Simulation summary

1. tetragonal Fe6Ga2N (#123): PBEsol+SOC net spin moment 1.01 μB/atom
2. RaCrSeO6 (P312), at 6 GPa: PBEsol net spin moment 0.22 μB/atom
3. monoclinic LaW2SbO9 (#15): r2SCAN net spin moment 0.00 μB/atom
4. hexagonal Co3Ir (#194): r2SCAN net spin moment 1.62 μB/atom
5. tetragonal Rb8Na15AgSb8Se32 (#82): HSEsol net spin moment 0.00 μB/atom
6. monoclinic Na3CrNp2N6 (#12): r2SCAN net spin moment 0.42 μB/atom
7. Ti3V2WRh3Ga3 (Imm2): HISS net spin moment 0.67 μB/atom
8. TlSe-type thallium indium diselenide: r2SCAN net spin moment 0.00 μB/atom